Computed values

formula, space group, case, functional, remark, calculated electronic band gap [eV]
Ru2O2I3Br, C2, -, vdW-DF-cx, -, 0.00
Ni2Co3Pd, P-6m2, -1.5% biaxial strain in the (11-20) plane, LDA+SOC, -, 0.00
CuHgH2F8, P-1, -, HSE, -, 0.00
ScSb3S6, Pbam, -, r2SCAN+rVV10, -, 1.26
EuLiCs2Br6, Fm-3m, -, HSE, -, 1.40
BeBiKF6, P21/m, -, r²SCAN, -, 6.02
TiCrNi6, P-6m2, -, r²SCAN, -, 0.00
Hg3Cs2I8, Cm, -, "HSE06, corrected for spin-orbit coupling", it relaxed far from the starting structure, 2.54
AgAu2, I4/mmm, "(001) slab, 12.3 Å thick film", r2SCAN+SOC, -, 0.00
ZnMgTe2, P-4m2, (2+2) SL, DD-RSH-CAM, -, 3.08
Cd4HgSeTe4, R3m, "+1.5% biaxial strain parallel to (0001), zero out-of-plane strain", AK13, -, 0.91
Cu2Pt2AsPS4, Cm, -, HISS+SOC, doubtful, 1.11
Sn4PdP2, P2/m, -, HSE, -, 0.00
CuRh2Cr, P4/mmm, -, r²SCAN, -, 0.00
Sr0.762Ca2.238SnO, Pm-3m, random solid solution, HSE, -, 0.30
Sn2Ir2Zn, P-3m1, -, r²SCAN, -, 0.00